Formula, Space group, Method, Shear modulus [GPa], Young's modulus [GPa]
protactinium iridium arsenide Pa₂IrAs, "R3̄m, No. 166", r2SCAN meta-GGA, 32, 89
sodium indium phosphide Na₃InP₂, "P2₁/c, No. 14", r2SCAN meta-GGA, 22, 55
pyrite-type RuSe₂, -, r2SCAN+rVV10, 106, 259
TiNiAl intermetallic, "P4₁22, No. 91", r2SCAN meta-GGA, 90.9, 227
Ti3CN, Imm2, r2SCAN meta-GGA, 142, 344
gamma-MoC, P-6m2, r2SCAN meta-GGA, 254, 618
niobium gallium silicide NbGaSi, "C2/c, No. 15", r2SCAN meta-GGA, 108, 264
LaCo2PtAl5, I4mm, r2SCAN meta-GGA, 68, 171
LiHf2N3, Immm, r2SCAN meta-GGA, 139.6, 340
europium platinum hydride EuPt₅H₄, "Cmmm, No. 65", r2SCAN meta-GGA, 38, 106
PdPb₂ intermetallic, "I4/mcm, No. 140", r2SCAN meta-GGA, 19, 53
strontium nickel silicide SrNiSi, "P6₃/mmc, No. 194", r2SCAN meta-GGA, 20, 54
Gd2NiCuGe2, Pmc21, r2SCAN meta-GGA, 61, 151
monoclinic V₆C₅, "C2/m, No. 12", DFT (PBE), 176, 422
pyrite-type CdO₂, -, r2SCAN meta-GGA, 39, 107
TlTaO3, P4mm, r2SCAN meta-GGA, 33, 85